Computed values

PBEsol run on AgAu6Nb (space group #12) finished: unit cell volume (16 atoms) = 273.8 Å³, volume per atom = 17.11 Å³
HSE06+D3(BJ) run on C16H22Br6F2As2Sn (space group #2) finished: cell volume (49 atoms) = 660.3 Å³, volume per atom = 13.48 Å³
r2SCAN run on Bi4Ba3NaO12 (space group #229) finished: volume of the conventional unit cell = 643.6 Å³, number of atoms in the cell = 40
r2SCAN run on ordered Zn0.25Hg0.75S0.25Te0.75 (space group #160) finished: conventional cell volume (hexagonal axes, 24 atoms) = 752.4 Å³, volume per atom = 31.35 Å³
PBEsol run on KBaP (space group F-43m) finished: volume of the conventional unit cell = 427.8 Å³, number of formula units Z = 4
MACE-MPA-0 (machine-learned potential) run on SnHfCd4O8 (space group #10) finished: volume of the unit cell = 186.1 Å³, number of formula units Z = 1
SevenNet-l3i5 (machine-learned potential) run on BeGeN2 (space group #33) finished: unit cell volume (16 atoms) = 150.2 Å³
MS-B86bl run on rubidium hexachloroplumbate (Rb2PbCl6) (space group #225) finished: cell volume = 1291 Å³, number of atoms in the cell = 36
r2SCAN run on CoSb2-type iridium pernitride finished: unit cell volume (12 atoms) = 111.0 Å³
r2SCAN run on InAuMgSc (space group #216) finished: unit cell volume = 318.6 Å³, number of atoms in the cell = 16, volume per atom = 19.91 Å³
EAM (force field) run on Al2CuCo2Ni (space group #115) finished: unit cell volume = 185.0 Å³, number of formula units Z = 2
optB86b-vdW run on AlAsS3 (space group C2/m) finished: volume of the conventional unit cell (Z = 4) = 428.8 Å³